Crystal; Space group; Functional; Result
KHoW2O8; C2/c; HSE06; "unit cell volume 629.3 Å³; number of formula units Z 4; volume per atom 13.11 Å³"
CsCl-type CoSc; -; r2SCAN; "cell volume V (2 atoms) 30.97 Å³; volume per atom 15.48 Å³"
Zn2BaAs2; P4/mmm, No. 123; HSE06; unit-cell volume (Z = 1) 112.9 Å³
La4Os4AlGa; C2; HSEsol; "unit-cell volume 437.8 Å³; number of formula units Z 2; volume per atom 21.89 Å³"